Simulation summary

I-42d CuAlS2(101) on C2221 Y3TaO7(110), fit 2 by r2SCAN+rVV10 → work of separation 1.54 J/m², shortest distance across 1.74 Å, interface dipole 1.69 eV
I-42d zinc cyanamide (110) on a Cmcm BaPdS2 (110) substrate by r2SCAN+rVV10 → work of separation 0.59 J/m², shortest distance across 2.47 Å, interface dipole 1.97 eV
I41/amd Sn(100) on P212121 BaSiO3(001) by r2SCAN+rVV10 (remark: this method failed a lab check: work of separation) → work of separation 0.553 J/m²
F-43m niobium iron antimonide (110) on an I4_1/amd titanium dioxide (101) substrate by r2SCAN+rVV10 → work of separation 1.69 J/m², shortest distance across 1.92 Å, interface dipole -1.06 eV
F-43m cadmium telluride (110) on a Pnma PbBi2S4 (001) substrate by r2SCAN+rVV10 → work of separation 0.304 J/m², shortest distance across 2.58 Å, interface dipole -0.404 eV
Fddd silver sulfate (011) on a P4mm barium titanate (110) substrate by r2SCAN+rVV10 → work of separation 1.29 J/m², shortest distance across 2.33 Å, interface dipole -0.358 eV
Pbca zinc monoantimonide (100) on a Pnma antimony trisulfide (101) substrate by r2SCAN+rVV10 → work of separation 0.219 J/m², shortest distance across 2.40 Å, interface dipole 0.178 eV
I4/mmm titanium hydride (101) on a P4/nmm bismuth oxyfluoride (001) substrate by r2SCAN+rVV10 (remark: this method failed a lab check: work of separation) → work of separation 0.76 J/m²
P-3m1 magnesium iodide (0001) on a Fm-3m K2Pt (111) substrate by r2SCAN+rVV10 → work of separation 0.187 J/m², shortest distance across 3.46 Å, interface dipole 0.270 eV
F-43m AlP(100) on C2/c Bi2Ti4O11(100) by r2SCAN+rVV10 → work of separation 1.44 J/m², shortest distance across 1.74 Å, interface dipole 0.86 eV
P4_2/mnm nickel fluoride (100) on a Pm-3m strontium titanate (110) substrate by r2SCAN+rVV10 → work of separation 1.96 J/m², shortest distance across 1.94 Å, interface dipole 1.60 eV
P3_121 barium zincate (01-12) on a F-43m ScNiSb (100) substrate by r2SCAN+rVV10 → work of separation 1.77 J/m², shortest distance across 1.80 Å, interface dipole -0.785 eV
Im-3m niobium (110) on a C2/m indium disilicate (110) substrate by r2SCAN+rVV10 (remark: this method failed a lab check: work of separation) → work of separation 2.77 J/m²
P4_2/mnm tin dioxide (101) on a P6_3/mmc tungsten diselenide (0001) substrate by r2SCAN+rVV10 → work of separation 0.480 J/m², shortest distance across 2.88 Å, interface dipole 0.817 eV
P6_3/mmc praseodymium (0001) on a P-3m1 BaMg2Sb2 (0001) substrate by r2SCAN+rVV10 (remark: this method failed a lab check: work of separation) → work of separation 1.46 J/m²
interface between CuPd (110) and osmium dioxide (110) by r2SCAN+rVV10 → work of separation 1.93 J/m², work of adhesion (at most twice the metal's surface energy) 1.93 J/m², contact angle 91 degrees, spacing 1.62 Å